DFT results

LiAgZnSiSe4 (I-4) / HISS+SOC / unit cell volume (16 atoms) 370.5 Å³
trigonal Zr₂Pt₂Se₇Te (P3m1) / rVV10 / unit cell volume 296.5 Å³ / number of formula units Z 1 / volume per atom 24.71 Å³
orthorhombic SiGeN₂F₂ (Cmmm) / PBE+D3(BJ) / cell volume V 122.8 Å³ / number of atoms in the cell 12 / volume per atom 10.23 Å³
orthorhombic silver antimonide Ag₇Sb (Pmmn) / r²SCAN / cell volume V 294.1 Å³ / number of atoms in the cell 16
cubic Ho-Mn-Fe compound Ho₆Mn₈Fe₁₅ (Fm3̄m) / GGA-PBE / unit-cell volume (Z = 4) 1691 Å³ / volume per atom 14.58 Å³
monoclinic tantalum tungsten germanide Ta₆WGe₇ (C2/m) / GGA-PBEsol / unit-cell volume 482.1 Å³ / number of atoms in the cell 28
monoclinic lead silicide PbSi₂ (P2/m) / r²SCAN / volume of the unit cell (Z = 4) 312.6 Å³ / volume per atom 26.05 Å³
triclinic NaGaP₂Se₃S₃ (P1) / HSE06+D3 / unit cell volume (10 atoms) 231.2 Å³
Pt3NiSi4 (Pm) / LAK / cell volume V (8 atoms) 116.8 Å³
orthorhombic W-Ru compound WRu (Pmma) / r²SCAN / volume of the conventional unit cell (4 atoms) 58.88 Å³
monoclinic Cu-Zr compound CuZr (Cm) / GGA-PBEsol / cell volume V (Z = 8) 270.3 Å³
orthorhombic potassium barium iodide KBaI₃ (Cmcm) / PET-OMat-S (machine-learned potential) / unit cell volume (20 atoms) 1005 Å³